Simulation summary

At the r2SCAN+rVV10 with HSE06 band edges level, Pnnm InS(010) on F-43m ZnSe(110) shows a valence band offset ΔEv (positive if lower in ZnSe) of 0.210 eV and a conduction band offset ΔEc (positive if lower in ZnSe) of -0.244 eV.

According to r2SCAN meta-GGA, the Ba4IrCuZn2(11-20) surface in P-6m2 (film 6.6 angstroms in thickness) has a surface energy per unit area of 0.5 J/m2.

According to r2SCAN meta-GGA, ZnSc4N2S in P-6m2 has a lightness (L*) of 61, an a* coordinate in CIELAB color space of 2, a b* (CIELAB color) of -2 and a CIELAB chroma C* of 3.

At the r2SCAN+DMFT at 600 K with a fixed double counting level, FeCo6 in C2/m shows a percentage of magnetic-ion-derived states at the poorer edge of the DMFT gap Eg, reported as 0 if Eg is zero or set by a wide band of 0.00 % and an average long-lived magnetic moment of the Fe atoms from DMFT of 2.24 μ_B.

At the PBEsol+DMFT level, NiPt2Ag5 in Cmmm shows a largest lasting magnetic moment of any d shell in the paramagnetic regime of 0.789 μ_B and a largest equal-time local magnetic moment of any d shell of 1.054 μ_B.

According to r2SCAN+U+rVV10, Fe4SiCl12F4 in F-43m has a net spin moment of 0.0 μB per atom.

According to r2SCAN meta-GGA, ScPt3In2 in Cmmm has a free-carrier plasma frequency of 4.03 eV, an rms electron group velocity at EF of 6.37 ×10⁵ m/s, a bulk resistivity × electron mean free path of 21.0 ×10⁻¹⁶ Ω m², a smallest intraband plasma frequency of 2.15 eV, a maximum Drude plasma frequency of 5.77 eV and a ρλ product along the best axis of 10.8 ×10⁻¹⁶ Ω m².

At the r2SCAN+rVV10 level, I4122 CdAs2(100) on P-3m1 La2O3(01-11) shows a work per unit area to separate the interface into two free surfaces of 0.60 J/m2, a shortest nearest-neighbor distance across the interface of 2.19 Å and an interface dipole of 1.60 eV.

At the r2SCAN meta-GGA level, YPd5Au2 in Pbam shows an imaginary dielectric function ε2 (interband only) at 3 eV of 14 and an imaginary dielectric function ε2 (interband only) at 5 eV of 6.9.

According to r2SCAN meta-GGA, La2MgNbO6 in P21/c has a square root of the a-axis mean-square displacement of La at 298 K of 0.075 Å, a square root of the b-axis mean-square displacement of La at 298 K of 0.077 Å, an rms displacement of La along c at 298 K of 0.074 Å, a square root of the a-axis mean-square displacement of Mg at 298 K of 0.070 Å, a square root of the b-axis mean-square displacement of Mg at 298 K of 0.072 Å and an rms displacement of Mg along c at 298 K of 0.068 Å.

According to r2SCAN+U, Li4Ni5O10 in P-1 has a Ni 3d electron count per atom (filled states) of 8.0, a nickel 3d band centre (filled states only, valence band top at zero) of -3.62 eV, an O 2p electron count per atom (filled states) of 5.0 and an oxygen 2p band centre (filled states only, valence band top at zero) of -3.39 eV.

At the HSEsol level, Ba2TiO4 in P21/c shows a theoretical Eg (direct) of 5.88 eV.